Simulation summary

DFT (r2SCAN) run on Cd3GeO5 (space group P4/nmm) finished: total magnetic moment = 0.00 μB per formula unit
r2SCAN+U run on monoclinic CoCuF7Rb (space group Pm) finished: total magnetic moment = 0.00 μB per formula unit
PBE+U run on CoP2O4 (space group P42/mbc) finished: total magnetic moment = 0.00 μB per formula unit
DFT (r2SCAN) run on rhombohedral B4Mg2V (space group R-3m) finished: total magnetic moment = 0.00 μB per formula unit
DFT-LDA run on hexagonal Pd3V (space group P63/mmc) finished: total magnetic moment = 0.00 μB per formula unit
r2SCAN+rVV10 run on MgB2Se4 (space group I-4) finished: total magnetic moment = 0.00 μB per formula unit
DFT (r2SCAN) run on trigonal O3SnTi (space group P-31m) finished: total magnetic moment = 0.00 μB per formula unit
r2SCAN+rVV10 run on cubic Fe2GaMn (space group Fm-3m) (remark: in its own antiferromagnetic order) finished: total magnetic moment = 0.00 μB per formula unit
DFT (r2SCAN) run on hexagonal B4IrRu3 (space group P-6m2) finished: total magnetic moment = 0.00 μB per formula unit
DFT (PBEsol) run on orthorhombic BaGe2Mg (space group Pnma) finished: total magnetic moment = 0.00 μB per formula unit
DFT (r2SCAN) run on orthorhombic Al2B2Ru3 (space group Cmmm) finished: total magnetic moment = 0.00 μB per formula unit
DFT (r2SCAN) run on tetragonal Cd7Rh4Ti5 (space group P4/mmm) (remark: the magnetic order is undecided) finished: total magnetic moment = 0.00 μB per formula unit
DFT (r2SCAN) run on Hf3TaBe4Ge4 (space group P-3m1) finished: total magnetic moment = 0.00 μB per formula unit
DFT (r2SCAN) run on tetragonal CoEuGe3 (space group I4mm) (remark: other calculations of this phase find no net moment) finished: total magnetic moment = 6.64 μB per formula unit
DFT (r2SCAN) run on hexagonal Ge2Lu3NiZn3 (space group P-62m) finished: total magnetic moment = 0.00 μB per formula unit
r2SCAN+U run on RbKPuF6 (space group P-31c) finished: total magnetic moment = 4.00 μB per formula unit
DFT (PBEsol) run on tetragonal AuGdMg2 (space group I4/mmm) finished: total magnetic moment = 0.00 μB per formula unit
DFT (PBE) run on tetragonal Fe4Pt (space group I4/mmm) finished: total magnetic moment = 10.96 μB per formula unit
DFT (r2SCAN) run on Ca2NiAlO5 (space group Ima2) finished: total magnetic moment = 1.00 μB per formula unit
MS2 run on orthorhombic Co5IrMoW (space group Amm2) (remark: another spin order may be lower) finished: total magnetic moment = 4.10 μB per formula unit
DFT (r2SCAN) run on orthorhombic O4Zn5 (space group Pmc21) finished: total magnetic moment = 0.00 μB per formula unit
DFT (PBE) run on güggenite (Cu2MgO3) finished: total magnetic moment = 0.06 μB per formula unit
r2SCAN+U run on CaFeO(AsO4) (space group P212121) finished: total magnetic moment = 0.00 μB per formula unit
DFT (r2SCAN) run on orthorhombic GeO5SiZn (space group Pcca) finished: total magnetic moment = 0.00 μB per formula unit
DFT (r2SCAN) run on La4Pd3Sn (space group Pmm2) finished: total magnetic moment = 0.00 μB per formula unit
r2SCAN+rVV10 run on rhombohedral N2NaO2Sc2Zr (space group R-3m) finished: total magnetic moment = 0.00 μB per formula unit
r2SCAN+rVV10 run on cubic LaNi13 (space group Fm-3c) (remark: the magnetic order is undecided) finished: total magnetic moment = 8.52 μB per formula unit
DFT (r2SCAN) run on rhombohedral In3Mg20Nd6 (space group R-3m) (remark: 4f moments left out) finished: total magnetic moment = 0.00 μB per formula unit
r2SCAN+rVV10 run on monoclinic CsGeInTe4 (space group P2) finished: total magnetic moment = 0.00 μB per formula unit
DFT (r2SCAN) run on monoclinic F7Li2Rh (space group C2/c) finished: total magnetic moment = 0.00 μB per formula unit
r2SCAN+rVV10 run on tetragonal CrKSe (space group P4/nmm) finished: total magnetic moment = 0.00 μB per formula unit
r2SCAN+rVV10 run on trigonal BrEuGe (space group P-3m1) (remark: the magnetic order is undecided) finished: total magnetic moment = 7.0 μB per formula unit